Calculated properties

Ti2MoC2Si in P-6m2 by PET-MAD-S 1.6 (machine-learned potential) -> unit cell volume 143.2 Å³, number of formula units Z 2, volume per atom 11.93 Å³
RuAl2 in I4/mmm by r²SCAN+rVV10 -> cell volume 81.87 Å³, number of formula units Z 2, volume per atom 13.65 Å³
SnSi5C2 in Amm2 by r2SCAN -> cell volume V 253.8 Å³, number of formula units Z 2
Sr2Re6S11 in R-3c by r2SCAN -> unit cell volume (hexagonal axes, Z = 6) 2287 Å³
Ba2ScTaO6 in Amm2 by MACE-MPA-0 (machine-learned potential) -> conventional cell volume 291.4 Å³, number of atoms in the cell 20, volume per atom 14.57 Å³
Tl4SSe in C2/m by PET-OMat-S (machine-learned potential) -> unit-cell volume 416.6 Å³, number of formula units Z 2, volume per atom 34.72 Å³
2H-tungsten diselenide by r²SCAN+rVV10 -> volume of the unit cell (6 atoms) 124.0 Å³
Mg2CdZn3O6 in P3m1 by PBE -> conventional cell volume (12 atoms) 126.6 Å³